DFT results

## BaAg2Au3 (P6/mmm)
r2SCAN meta-GGA results
volume of the conventional unit cell (Z = 1): 133.9 Å³

## hexavanadium tridecaoxide (C2/m, no. 12)
r2SCAN meta-GGA results
conventional cell volume (Z = 2): 451.4 Å³

## C<sub>20</sub>H<sub>14</sub>P<sub>2</sub>O<sub>2</sub> (P-1, no. 2)
rVV10 results
volume of the conventional unit cell: 773.0 Å³
number of atoms in the cell: 76

## NbHg2 (I4/mmm)
optB86b-vdW results
volume of the unit cell (Z = 2): 117.6 Å³